First-principles data

Compound	Symmetry	Method	Remark	Result
Al2B3N5	#160	CHGNet 0.3.0 (machine-learned potential)	-	conventional cell volume (hexagonal axes, 30 atoms) 230.3 Å³
CrHg3	#139	PET-OMat-S (machine-learned potential)	not the ground state	conventional cell volume (Z = 2) 174.6 Å³
WC-type NbN	P-6m2	PBE	-	conventional cell volume 21.73 Å³; number of formula units Z 1
BGeLiO4	#82	PET-OMAD-S (machine-learned potential)	-	conventional cell volume (14 atoms) 140.4 Å³
PbFe2SnO6	P4/mmm	LDA	-	conventional cell volume (Z = 1) 104.4 Å³
YNi	Pm-3m	r2SCAN	-	conventional cell volume 38.22 Å³; number of atoms in the cell 2
Fe4MnNi15	#123	MEAM (force field)	-	conventional cell volume (20 atoms) 224.8 Å³
As4B2GaIn	#1	HSE06	-	conventional cell volume 150.9 Å³; number of atoms in the cell 8